First-principles data

We ran MACE-MPA-0 (machine-learned potential) on mercury zinc gallium antimonide (HgZnGaSb2) in No. 10 and found that its unit cell volume (Z = 1) is 136.5 Å³ and its volume per atom is 27.31 Å³. We ran PBEsol on Mg2ZnO3 in C2/m and found that its unit cell volume (12 atoms) is 113.7 Å³. When intermetallic TiAgCuW in No. 99 is calculated with r2SCAN, the unit cell volume (Z = 1) is 61.11 Å³. We ran SevenNet-0 (machine-learned potential) on Zr2Ti2VN5 in R-3m and found that its unit cell volume (hexagonal axes, 30 atoms) is 318.9 Å³. We ran r2SCAN on uranium iridium silicide (UIr2Si2) in No. 129 and found that its unit cell volume (10 atoms) is 167.6 Å³. We ran r2SCAN on BC8 C and found that its unit cell volume is 89.46 Å³ and its number of atoms in the cell is 16. When Al2GaAs3 in P3m1 is calculated with SevenNet-0 (machine-learned potential), the unit cell volume is 141.5 Å³ and the number of formula units Z is 1. When Ag4InGaAl2S8 in No. 38 is calculated with PBEsol, the unit cell volume is 685.5 Å³ and the number of formula units Z is 2. When KLiCoS2 in P21/c is calculated with r2SCAN, the unit cell volume is 404.6 Å³ and the number of atoms in the cell is 20. When intermetallic FeMoAl in No. 164 is calculated with PBEsol (remark: not the ground state), the unit cell volume (Z = 2) is 80.30 Å³. We ran r²SCAN+rVV10 on K2PdBrF3 in No. 26 and found that its unit cell volume (Z = 2) is 272.6 Å³. When SiAs4Te8 in No. 216 is calculated with r²SCAN+rVV10, the unit cell volume is 1608 Å³ and the number of formula units Z is 4. We ran r2SCAN on Zn2AlO2N in No. 36 and found that its unit cell volume is 270.5 Å³ and its number of atoms in the cell is 24. When Hf6Ga3Ge6SiTe2 in No. 44 is calculated with r²SCAN+rVV10, the unit cell volume (36 atoms) is 682.2 Å³. We ran HISS on Zn2HgSe3 in I212121 and found that its unit cell volume (Z = 4) is 531.4 Å³. When gallium aluminum oxide (GaAlO3) in No. 160 is calculated with SCAN, the unit cell volume (hexagonal axes, Z = 3) is 142.0 Å³. We ran EAM (force field) on Al in No. 191 and found that its unit cell volume is 53.59 Å³, its number of atoms in the cell is 3 and its volume per atom is 17.86 Å³. We ran HSE06 on MnCo4Te6 in R-3 (remark: not the ground state; doubtful) and found that its unit cell volume (hexagonal axes, Z = 3) is 698.5 Å³ and its volume per atom is 21.17 Å³. When CsCNS in No. 62 is calculated with PBEsol, the unit cell volume is 407.6 Å³, the number of atoms in the cell is 16 and the volume per atom is 25.48 Å³. When Cs4In4PoTe3 in No. 107 is calculated with vdW-DF-C09, the unit cell volume is 1001 Å³ and the number of atoms in the cell is 24. We ran TM on InVO4-III (remark: doubtful: the cell isn't fully relaxed) and found that its unit cell volume (Z = 4) is 325.8 Å³. We ran PBE on gold indium antimonide (Au2InSb) in No. 123 and found that its unit cell volume (4 atoms) is 88.33 Å³. We ran PBEsol on ReSTe in No. 216 and found that its unit cell volume is 1003 Å³, its number of formula units Z is 16 and its volume per atom is 20.90 Å³. We ran r2SCAN on intermetallic MnNi3Ga2 in No. 123 and found that its unit cell volume is 72.36 Å³, its number of atoms in the cell is 6 and its volume per atom is 12.06 Å³.